Simulation summary

## ordered Mg₀.₇₅Cd₀.₂₅S₀.₂₅Se₀.₂₅Te₀.₅ [No. 8]
vdW-DF2 results
volume of the conventional unit cell (16 atoms): 501.3 Å³

## α-VIr [Cmmm]
r2SCAN+SOC results
volume of the conventional unit cell: 108.5 Å³
number of atoms in the cell: 8
volume per atom: 13.57 Å³

## Ge₂HfO₈Zr [No. 82]
SevenNet-0 (machine-learned potential) results
cell volume: 256.4 Å³
number of formula units Z: 2

## CaS₂Y [No. 166]
DFT-r2SCAN results
volume of the conventional unit cell (hexagonal axes): 262.3 Å³
number of formula units Z: 3
volume per atom: 21.86 Å³